DFT results

| Formula | Symmetry | measured | Functional | E<sub>f</sub> [eV/atom] |
|---|---|---|---|---|
| SrPdGa<sub>3</sub> | Cmcm | - | DFT (r2SCAN) | -0.66 |
| orthorhombic Fe₂CuTlO₄ | No. 42 | - | r2SCAN+rVV10 | -1.11 |
| Li7Cd4In2P7 | Cm | - | DFT (r2SCAN) | -0.55 |
| Mg<sub>2</sub>Zn<sub>2</sub>Ta<sub>2</sub>O<sub>9</sub> | P-3c1 | - | r2SCAN+rVV10 | -2.75 |
| KCaZrNbO<sub>6</sub> | F-43m | - | SevenNet-l3i5 (machine-learned potential) | -2.78 |
| CaLa<sub>3</sub>P<sub>2</sub>Te<sub>2</sub> | R-3m | - | DFT (r2SCAN) | -1.90 |
| HoCr<sub>2</sub>B<sub>6</sub> | Immm | - | DFT (PBE) | -0.58 |
| Rb<sub>2</sub>K<sub>4</sub>O<sub>3</sub> | Cmcm | - | DFT (r2SCAN) | -1.12 |
| Nb<sub>4</sub>Al<sub>2</sub>CN | P-3m1 | - | DFT (LDA) | -0.76 |
| TiRhPdGa | F-43m | - | DFT (r2SCAN) | -0.76 |
| cubic double perovskite Sr<sub>2</sub>GaSbO<sub>6</sub> | - | - | DFT (LDA) | -2.57 |
| CaMgTl2 | Fm-3m | - | DFT (PBEsol) | -0.34 |
| Cs<sub>3</sub>VO(CO<sub>3</sub>)(O<sub>2</sub>)<sub>2</sub> | Cm | - | r2SCAN+rVV10 | -1.86 |
| Sr4Fe3PtO12 | Im-3m | - | DFT (PBE) | -1.83 |
| B1 lanthanum monoselenide | - | formation enthalpy -398.5 kJ/mol (298 K) | DFT (PBEsol) | -2.03 |
| TaMoCS | P3m1 | - | DFT (PBEsol) | -0.48 |
| BeSc<sub>2</sub>S<sub>4</sub> | P-3m1 | - | DFT (r2SCAN) | -1.81 |
| CsIn<sub>4</sub>S<sub>5</sub> | C2/m | - | DFT (r2SCAN) | -0.83 |
| CuZnAl3Sb4 | P-42m | - | DFT (r2SCAN) | -0.08 |
| La<sub>3</sub>MgON<sub>3</sub> | R3m | - | DFT (r2SCAN) | -1.80 |
| Ba<sub>7</sub>O<sub>2</sub>H<sub>7</sub>Cl<sub>3</sub> | R3m | - | r2SCAN+rVV10 | -1.66 |
| RbPdH<sub>4</sub> | P4/mmm | - | r2SCAN+rVV10 | -0.19 |
| Ba<sub>5</sub>PdSn<sub>2</sub> | Fmmm | - | DFT (r2SCAN) | -0.66 |
| Mg<sub>2</sub>Pt<sub>3</sub>Al | P4/mmm | - | DFT (r2SCAN) | -0.99 |
| BaNi3Ge3 | Pm-3n | - | DFT (r2SCAN) | -0.26 |
| KTlF<sub>4</sub> | I4<sub>1</sub>/a | - | DFT (PBE) | -2.14 |
| CrWHS<sub>4</sub> | P3m1 | - | r2SCAN+rVV10 | -0.70 |
| SrMg<sub>2</sub>Sb<sub>2</sub> | P-3m1 | - | PET-MAD-S 1.6 (machine-learned potential) | -0.95 |
| ScCl<sub>3</sub> (scandium trichloride) | Immm | ScCl3 (R-3): formation enthalpy -225.44 kcal/mol, or -2.444 eV/atom (298 K, solution calorimetry) | DFT (r2SCAN) | -2.39 |
| Hg2ZrCl5 | I4/m | - | r2SCAN+D4 | -1.45 |
| Ge<sub>3</sub>F<sub>8</sub> | C2/m | - | DFT (r2SCAN) | -2.37 |
| NiBe<sub>2</sub>B<sub>2</sub> | I4/mmm | - | DFT (r2SCAN) | 0.28 |